| formula | symmetry | method | result |
|---|---|---|---|
| Mn-Fe-Ga compound MnFe₂Ga₃ | C2/m | r2SCAN meta-GGA | unit-cell volume (Z = 2) 158.9 Å³; volume per atom 13.24 Å³ |
| Ba₄SrPbN₂Bi₂ | Cmmm | DFT (PBEsol) | unit-cell volume 614.1 Å³; number of atoms in the cell 20; volume per atom 30.71 Å³ |
| lutetium silicide (LuSi₂) | I4₁/amd | DFT (PBE) | unit-cell volume 445.4 Å³; number of formula units Z 8 |
| magnesium lanthanum manganese oxide (MgLa₂MnO₆) | R3̄ | MACE-MPA-0+D3(BJ) (machine-learned potential) | unit-cell volume (hexagonal axes) 355.7 Å³; number of atoms in the cell 30 |